Computed values

Calculations on NiPd2O2(SeO4) in C2/c with r2SCAN+U yield a hole mass (along c) of 1.2 m_e, a hole mass (along b) of 1.3 m_e and a hole mass (normal to the bc plane) of 22 m_e.
With r2SCAN+rVV10, we obtain for Ba1 Mg1 Mn1 Te3 in Cmcm, #63 a hole mass (along c) of 0.93 m_e, a hole mass (along b) of 1.4 m_e and a hole mass (along a) of 1.9 m_e.